* CdZn4S3Te2 (Imm2): r2SCAN+D3(BJ)-ATM conventional cell volume 475.2 Å³, number of formula units Z 2, volume per atom 23.76 Å³